AlNiZr [P-62m, no. 189]; DFT (PBE); calculated band-gap energy 0.00 eV